When Sr2Ir4Ge3As (P-4m2) is calculated with DFT (r2SCAN), the colour CIELAB (L*) is 77, the colour CIELAB (a*) is 2, the colour CIELAB (b*) is 8 and the colour CIELAB (C*) is 9.
We ran DFT (PBEsol) on Sc2TiB6 (P6/mmm) and found that its density of states within about 0.2 eV of the Fermi level is 0.268 states/eV per atom, its shear modulus (Hill average) is 227.3 GPa, its Young's modulus (Hill average) is 506.9 GPa, its elastic constant C11 is 569.4 GPa, its elastic constant C12 is 50.49 GPa and its elastic constant C13 is 85.65 GPa.
When Sr2SnBi2 (Immm) is calculated with vdW-DF3-opt1, the density of states within about 0.2 eV of the Fermi level is 0.438 states/eV per atom.
When MnRh6Zn5 (Cmmm) is calculated with DFT (r2SCAN), the electrons per atom (filled shells, Mn 3d) is 5.5, the band centre from the Fermi level (filled shells, Mn 3d) is -2.69 eV, the electrons per atom (filled shells, Rh 4d) is 8.7, the band centre from the Fermi level (filled shells, Rh 4d) is -2.09 eV, the electrons per atom (filled shells, Zn 3d) is 10 and the band centre from the Fermi level (filled shells, Zn 3d) is -6.73 eV.